Simulation summary

Compound & Symmetry & Functional & ρλ product along the least favorable axis [×10⁻¹⁶ Ω m²] \\
\hline
Ir2RuY4 & No. 166 & DFT (r2SCAN) & 25.3 \\